Compound & Space group & Case & Functional & Remark & Theoretical electronic band gap [eV] \\
\hline
InTi$_{4}$C$_{2}$Se & No. 187 & - & HSE12 & - & 0.00 \\
C$_{20}$H$_{14}$N$_{4}$ & No. 2 & - & r²SCAN+rVV10 & - & 2.09 \\
V$_{2}$La$_{5}$O$_{12}$ & No. 5 & - & r²SCAN+U & - & 1.47 \\
RbNdIn$_2$I$_6$ & R3, #146 & - & HSE06 & 4f levels left out & 2.87 \\
HfVS$_{4}$ & No. 82 & collinear AFM, moments changing sign from one (001) plane to the next & r2SCAN & - & 0.00 \\
BiBr$_{3}$ & No. 14 & +1% strain along the [010] axis, no transverse cell relaxation & PBE0@PBE & - & 4.12 \\
In$_{6}$MgCa & No. 187 & - & r2SCAN & - & 0.00 \\
AgHfSc & No. 63 & - & r2SCAN & - & 0.00 \\